Calculated properties

hexagonal Y₃RuIn₃Ge₂ (space group P6̄2m, hexagonal), ruthenium-99 Mössbauer spectra / r2SCAN / Ru Mössbauer isomer shift with respect to ruthenium metal -0.46 mm/s / quadrupole coupling eQV_zz at the Ru site 0.38 mm/s / main component Vzz of the EFG tensor at Ru 4.95 ×10²¹ V/m² / electric field gradient asymmetry η at the ruthenium nucleus 0.00